First-principles data

Within r2SCAN+rVV10 with HSE06 band edges, Cr(110) on calcite-structured CaCO3(10−14) is found to have a barrier height ΦBn of 2.73 eV.
a film of orthorhombic W2C(010) on monoclinic Ta2O5(110) was studied in r2SCAN+rVV10 with HSE06 band edges (remark: this method failed a lab check: a barrier's change between two metals on one substrate), where its barrier height ΦBn equals 0.732 eV and its barrier height ΦBp equals 3.95 eV.
a film of cubic TiN(100) on hexagonal LaSeF(10-10) was studied in r2SCAN+rVV10 with HSE06 band edges (remark: this method failed a lab check: a barrier's change between two metals on one substrate), where its barrier height ΦBn equals 0.0859 eV and its barrier height ΦBp equals 2.36 eV.
a Cu/AlGaSb2(110) stack was studied in r2SCAN with HSE06 band edges (remark: this method failed a lab check: a barrier's change between two contacts on one III–V crystal; this method failed a lab check: a barrier's change between two nitrides or other such compounds on Si or Ge), where its barrier height ΦBn equals 0.39 eV and its barrier height ΦBp equals 0.45 eV.
Within DFT-r2SCAN, Si(001)/WSi2(110) heterointerface with Bi atoms occupying Si sites (1.12·10¹⁴ at./cm²) (remark: an idealized interface; this method failed its lab check) is found to have an electron barrier height of 0.47 eV and a hole barrier height of 0.31 eV.
Within r2SCAN with HSE06 band edges, a TiH2/GaN(000-1) stack (remark: this method failed its lab check) is found to have a barrier height ΦBn of 0.57 eV and a barrier height ΦBp of 2.58 eV.
a TiB/ZnTe(001) stack was studied in r2SCAN with HSE06 band edges (remark: this method failed its lab check), where its barrier height ΦBn equals 1.64 eV and its barrier height ΦBp equals 0.32 eV.
a RuAl/Si(111) stack was studied in r2SCAN with HSE06 band edges (remark: this method failed a lab check: a barrier's change between two nitrides or other such compounds on Si or Ge), where its barrier height ΦBn equals 0.671 eV and its barrier height ΦBp equals 0.448 eV.
a NiGe/GaP(110) stack was studied in r2SCAN with HSE06 band edges (remark: this method failed a lab check: a barrier's change between two contacts on one III–V crystal; this method failed a lab check: a barrier's change between two nitrides or other such compounds on Si or Ge), where its barrier height ΦBn equals 1.31 eV and its barrier height ΦBp equals 0.92 eV.
Within r2SCAN with hybrid band edges, the Ga0.8Si0.2O1.16N0.29/GaN interface (remark: a learned potential made the glass; this method failed a lab check: barrier for electrons) is found to have an electron injection barrier of 0.82 eV.
an AuSb2/Si(111) stack was studied in r2SCAN with HSE06 band edges (remark: this method failed its lab check), where its barrier height ΦBn equals 0.62 eV.
a film of L10 MnPt(001) on cubic PtP2(100) was studied in r2SCAN+rVV10 with HSE06 band edges (remark: this method failed a lab check: a barrier's change between two metals on one substrate), where its barrier height ΦBn equals 1.03 eV and its barrier height ΦBp equals 0.730 eV.